Simulation summary

Crystal, Space group, System, Functional, Cubic anharmonic force as a percentage of the harmonic force at classical thermal displacements, Percent of heat-carrying phonon scattering due to four-phonon processes, off-diagonal contribution to lattice thermal conductivity in percent
BaCaVO(PO4)2, #14, at T = 300 K, r²SCAN+U, 14, 11, 33